Compound, Symmetry, Case, Method, Remark, Result
AgGa2AsSe2, I-4m2, "As on Se's site, in the growth that favours it most", r²SCAN+rVV10 with HSE06 band edges, further charges may be stable, ΔHf (EF = E_VBM + Eg/2) 0.45 eV
Ga4Au3Cu4, P1, -, r²SCAN, -, average net Bader charge per Cu atom 0.13 e; average net Bader charge per Au atom -0.66 e; average net Bader charge per Ga atom 0.36 e
ZrIn2CaO6, R3, -, HSE, -, calculated min. direct gap 4.30 eV; bandgap calculated with spin–orbit coupling (SOC) 4.27 eV
lithium orthoniobate, Pmn21, -, r²SCAN, without LO-TO splitting, highest optical phonon frequency at Γ 826 cm-1
CdHgMg2S4, I-42m, -, r²SCAN, -, average phonon frequency of the Mg atoms 256 cm-1; average phonon frequency of the Hg atoms 57 cm-1; average phonon frequency of the Cd atoms 99 cm-1; average phonon frequency of the S atoms 241 cm-1
RuFeCrSi, F-43m, -, r²SCAN+SOC, -, MAE/V -0.54 MJ/m³; magnetocrystalline anisotropy (MCA) -0.080 meV per magnetic atom
Ba2H2O2BrCl, P3m1, superlattice with a 1 + 1 repeat, MACE-MPA-0 (machine-learned potential), -, formation enthalpy -2.22 eV per atom
NaBaP, P-62m, -, r²SCAN+SOC, -, Seebeck coefficient S of the undoped material at 900 K -269 μV K⁻¹
PdCu2Au, P4/mmm, -, r²SCAN, -, Pd 4d orbital occupancy per atom 9.5; normalized first moment of the occupied Pd 4d projected density of states about EF -2.59 eV; Cu 3d orbital occupancy per atom 9.8; normalized first moment of the occupied Cu 3d projected density of states about EF -2.26 eV; Au 5d orbital occupancy per atom 9.7; normalized first moment of the occupied Au 5d projected density of states about EF -4.73 eV
NaK3CsH5, Cm, -, GGA-PBEsol, -, formation enthalpy -0.18 eV per atom
BOF, Cm, -, r²SCAN+rVV10, -, hole eff. mass (b direction) 0.92 m0; mh* along c 7.3 m0
SrAg2CuF6, P21/c, -, r²SCAN, -, bulk modulus B 66 GPa
digallium pentatelluride, C2/m, -, r²SCAN and r²SCAN+rVV10, -, highest polar LO phonon frequency 244 cm-1
paracostibite cobalt antimony sulfide, -, at T = 600 K, r²SCAN, -, phononic part of the thermal conductivity 7.1 W/mK; lattice thermal conductivity κl in the absence of isotopic disorder 7.2 W/mK; lattice thermal conductivity at a grain size of 100 nm 4.6 W/mK; thermal diffusivity α (lattice only) 3.0 mm²/s; isochoric heat capacity per unit volume 2.40 MJ/(m³ K); heat-capacity-weighted phonon–phonon linewidth in per cent of frequency 0.91
BAsO3, R3, -, r²SCAN+rVV10, -, ρ_calc 3.33 g/cm^3; energy relative to competing phases 83 meV per atom; cohesive energy per atom 5.44 eV per atom
Cu3Ti2, P4/nmm, "Cu/Ti site exchange, charge: 0", r²SCAN, -, formation energy of a close antisite pair 1.47 eV